Calculated properties

CaMnHf2N4 (space group Cmcm) / r2SCAN / energy above hull (E_hull): 87 meV atom⁻¹ / cohesion energy: 6.15 eV per atom / N(EF): 0.05 per eV per atom / unenhanced Sommerfeld coefficient γ: 0.88 mJ/(mol K²) / calculated density: 8.38 g/cm3 / ΔEf with SOC: -1.494 eV per atom
Ca5In2 (space group Ibam, No. 72) / r2SCAN / energy above hull (E_hull): 12 meV atom⁻¹ / cohesion energy: 2.59 eV per atom / N(EF): 0.28 per eV per atom / unenhanced Sommerfeld coefficient γ: 4.55 mJ/(mol K²) / calculated density: 3.07 g/cm3
MnIr7 (space group Fm-3m) / r2SCAN / energy above hull (E_hull): 0.0 meV atom⁻¹ / cohesion energy: 6.78 eV per atom / N(EF): 0.73 per eV per atom / unenhanced Sommerfeld coefficient γ: 13.76 mJ/(mol K²) / calculated density: 20.61 g/cm3 / ΔEf with SOC: -0.152 eV per atom
Pt2TiGa (space group Pmmn, No. 59) / r2SCAN / energy above hull (E_hull): 0.0 meV atom⁻¹ / cohesion energy: 5.62 eV per atom / N(EF): 0.61 per eV per atom / unenhanced Sommerfeld coefficient γ: 5.76 mJ/(mol K²) / calculated density: 14.04 g/cm3 / ΔEf with SOC: -0.877 eV per atom
PbCmV2O8 (space group I-4m2, No. 119) / r2SCAN / energy above hull (E_hull): 75 meV atom⁻¹ / cohesion energy: 5.74 eV per atom / N(EF): 0.14 per eV per atom / unenhanced Sommerfeld coefficient γ: 0.40 ×10⁻⁴ k_B/K per atom / calculated density: 6.66 g/cm3 / M_tot: 6.11 μB per formula unit
V6Rh5Ir (space group C2/m) / r2SCAN / energy above hull (E_hull): 26 meV atom⁻¹ / cohesion energy: 5.65 eV per atom / N(EF): 0.51 per eV per atom / unenhanced Sommerfeld coefficient γ: 14.5 mJ/(mol K²) / calculated density: 10.32 g/cm3 / ΔEf with SOC: -0.450 eV per atom
Sr2PdPt3Sb4 (space group P-4m2, No. 115) / r2SCAN / energy above hull (E_hull): 0.0 meV atom⁻¹ / cohesion energy: 4.35 eV per atom / N(EF): 0.49 per eV per atom / unenhanced Sommerfeld coefficient γ: 11.6 mJ/(mol K²) / calculated density: 9.61 g/cm3 / ΔEf with SOC: -0.836 eV per atom
LiSn3I8 (space group R-3m, No. 166) / r²SCAN+rVV10 / energy above hull (E_hull): 21 meV atom⁻¹ / cohesion energy: 2.59 eV per atom / N(EF): 0.74 per eV per atom / unenhanced Sommerfeld coefficient γ: 21.1 mJ/(mol K²) / calculated density: 5.06 g/cm3 / ΔEf with SOC: -0.603 eV per atom
LaRhSn5 (space group P4/mmm, No. 123) / r2SCAN / energy above hull (E_hull): 79 meV atom⁻¹ / cohesion energy: 4.11 eV per atom / N(EF): 0.55 per eV per atom / unenhanced Sommerfeld coefficient γ: 9.10 mJ/(mol K²) / calculated density: 7.99 g/cm3 / ΔEf with SOC: -0.438 eV per atom
Ba2Mg2Zn (space group C2/c, No. 15) / r2SCAN / energy above hull (E_hull): 49 meV atom⁻¹ / cohesion energy: 1.88 eV per atom / N(EF): 0.77 per eV per atom / unenhanced Sommerfeld coefficient γ: 9.10 mJ/(mol K²) / calculated density: 3.69 g/cm3
TaPdSe5 (space group Cmcm, No. 63) / r²SCAN+rVV10 / energy above hull (E_hull): 10 meV atom⁻¹ / cohesion energy: 4.32 eV per atom / N(EF): 0.21 per eV per atom / unenhanced Sommerfeld coefficient γ: 3.50 mJ/(mol K²) / calculated density: 7.16 g/cm3 / ΔEf with SOC: -0.566 eV per atom
ZrRh3In2 (space group Cmmm, No. 65) / r2SCAN / energy above hull (E_hull): 26 meV atom⁻¹ / cohesion energy: 5.19 eV per atom / N(EF): 0.50 per eV per atom / unenhanced Sommerfeld coefficient γ: 7.08 mJ/(mol K²) / calculated density: 10.35 g/cm3
Zr3Co2PtAl3 (space group P-62m) / r2SCAN / energy above hull (E_hull): 19 meV atom⁻¹ / cohesion energy: 5.49 eV per atom / N(EF): 0.50 per eV per atom / unenhanced Sommerfeld coefficient γ: 10.71 mJ/(mol K²) / calculated density: 7.45 g/cm3 / ΔEf with SOC: -0.711 eV per atom
HfRh4Zn3 (space group P4/mmm, No. 123) / r2SCAN / energy above hull (E_hull): 0.0 meV atom⁻¹ / cohesion energy: 4.78 eV per atom / N(EF): 0.33 per eV per atom / unenhanced Sommerfeld coefficient γ: 6.16 mJ/(mol K²) / calculated density: 11.52 g/cm3 / ΔEf with SOC: -0.709 eV per atom
ZrTa3Ga2 (space group Fmm2, No. 42) / r2SCAN / energy above hull (E_hull): 48 meV atom⁻¹ / cohesion energy: 6.23 eV per atom / N(EF): 0.51 per eV per atom / unenhanced Sommerfeld coefficient γ: 7.20 mJ/(mol K²) / calculated density: 12.25 g/cm3 / ΔEf with SOC: -0.357 eV per atom
Au2SnTe2 (space group R-3m, No. 166) / r²SCAN+rVV10 / energy above hull (E_hull): 125 meV atom⁻¹ / cohesion energy: 3.25 eV per atom / N(EF): 0.03 per eV per atom / unenhanced Sommerfeld coefficient γ: 0.40 mJ/(mol K²) / calculated density: 9.50 g/cm3 / ΔEf with SOC: -0.017 eV per atom
YbPd2SiP (space group I4mm, No. 107) / r2SCAN / energy above hull (E_hull): 9 meV atom⁻¹ / cohesion energy: 4.63 eV per atom / N(EF): 0.63 per eV per atom / unenhanced Sommerfeld coefficient γ: 7.45 mJ/(mol K²) / calculated density: 8.90 g/cm3 / ΔEf with SOC: -0.982 eV per atom
ordered Y2Sn0.75Ge0.25Te (space group R-3m, No. 166) / r²SCAN+rVV10 / energy above hull (E_hull): 16 meV atom⁻¹ / cohesion energy: 5.02 eV per atom / N(EF): 0.14 per eV per atom / unenhanced Sommerfeld coefficient γ: 1.28 mJ/(mol K²) / calculated density: 5.86 g/cm3 / ΔEf with SOC: -1.314 eV per atom
MoFe3 (space group Fm-3m, No. 225) / r2SCAN / energy above hull (E_hull): 118 meV atom⁻¹ / cohesion energy: 4.79 eV per atom / N(EF): 0.59 per eV per atom / unenhanced Sommerfeld coefficient γ: 5.56 mJ/(mol K²) / calculated density: 8.69 g/cm3
Sr3In2Sn (space group Cmmm, No. 65) / r2SCAN / energy above hull (E_hull): 96 meV atom⁻¹ / cohesion energy: 2.83 eV per atom / N(EF): 0.30 per eV per atom / unenhanced Sommerfeld coefficient γ: 4.26 mJ/(mol K²) / calculated density: 5.08 g/cm3 / ΔEf with SOC: -0.595 eV per atom
SnVO2 (space group C2/m, No. 12) / r²SCAN+U / energy above hull (E_hull): 111 meV atom⁻¹ / N(EF): 0.11 per eV per atom / unenhanced Sommerfeld coefficient γ: 1.04 mJ/(mol K²) / calculated density: 6.14 g/cm3 / ΔEf with SOC: -1.827 eV per atom
MgZrAu4 (space group C2/m) / r2SCAN / energy above hull (E_hull): 30 meV atom⁻¹ / cohesion energy: 4.10 eV per atom / N(EF): 0.35 per eV per atom / unenhanced Sommerfeld coefficient γ: 4.98 mJ/(mol K²) / calculated density: 13.73 g/cm3 / ΔEf with SOC: -0.608 eV per atom
NiRh3 (space group Pmmm, No. 47) / r2SCAN / energy above hull (E_hull): 36 meV atom⁻¹ / cohesion energy: 5.21 eV per atom / N(EF): 1.39 per eV per atom / unenhanced Sommerfeld coefficient γ: 13.16 mJ/(mol K²) / calculated density: 11.67 g/cm3
Na2Cr2VTe6 (space group C2/m, No. 12) / r²SCAN+rVV10 / energy above hull (E_hull): 53 meV atom⁻¹ / cohesion energy: 3.35 eV per atom / N(EF): 0.27 per eV per atom / unenhanced Sommerfeld coefficient γ: 6.9 mJ/(mol K²) / calculated density: 5.34 g/cm3 / ΔEf with SOC: -0.642 eV per atom
Th3Au4 (space group R-3, No. 148) / r2SCAN / energy above hull (E_hull): 0.0 meV atom⁻¹ / cohesion energy: 5.22 eV per atom / N(EF): 0.89 per eV per atom / unenhanced Sommerfeld coefficient γ: 14.70 mJ/(mol K²) / calculated density: 14.25 g/cm3 / ΔEf with SOC: -0.763 eV per atom
MnRhAs2 (space group Pmc21, No. 26) / r2SCAN / energy above hull (E_hull): 74 meV atom⁻¹ / cohesion energy: 4.05 eV per atom / N(EF): 0.41 per eV per atom / unenhanced Sommerfeld coefficient γ: 3.84 mJ/(mol K²) / calculated density: 8.03 g/cm3
SrFeAl9 (space group P63/mmc) / r2SCAN / energy above hull (E_hull): 10 meV atom⁻¹ / cohesion energy: 3.72 eV per atom / N(EF): 0.27 per eV per atom / unenhanced Sommerfeld coefficient γ: 7.2 mJ/(mol K²) / calculated density: 3.26 g/cm3
BaAu2Zn (space group Pnma, No. 62) / r2SCAN / energy above hull (E_hull): 67 meV atom⁻¹ / cohesion energy: 3.18 eV per atom / N(EF): 0.43 per eV per atom / unenhanced Sommerfeld coefficient γ: 4.12 mJ/(mol K²) / calculated density: 10.43 g/cm3 / ΔEf with SOC: -0.586 eV per atom
LaIrGa (space group P-62m, No. 189) / r2SCAN / energy above hull (E_hull): 31 meV atom⁻¹ / cohesion energy: 5.45 eV per atom / N(EF): 0.87 per eV per atom / unenhanced Sommerfeld coefficient γ: 6.18 mJ/(mol K²) / calculated density: 10.62 g/cm3 / ΔEf with SOC: -0.803 eV per atom
BaSr2As (space group R3m, No. 160) / r²SCAN+rVV10 / energy above hull (E_hull): 77 meV atom⁻¹ / cohesion energy: 3.09 eV per atom / N(EF): 0.05 per eV per atom / unenhanced Sommerfeld coefficient γ: 0.48 mJ/(mol K²) / calculated density: 3.30 g/cm3
TaNbPtAu (space group P4mm, No. 99) / r2SCAN / energy above hull (E_hull): 73 meV atom⁻¹ / cohesion energy: 6.25 eV per atom / N(EF): 1.03 per eV per atom / unenhanced Sommerfeld coefficient γ: 9.68 mJ/(mol K²) / calculated density: 16.08 g/cm3 / ΔEf with SOC: -0.389 eV per atom
Ca2Ce3PuN6 (space group C2/m, No. 12) / r2SCAN / energy above hull (E_hull): 14 meV atom⁻¹ / cohesion energy: 5.56 eV per atom / N(EF): 0.80 per eV per atom / unenhanced Sommerfeld coefficient γ: 22.6 mJ/(mol K²) / calculated density: 7.23 g/cm3 / ΔEf with SOC: -1.560 eV per atom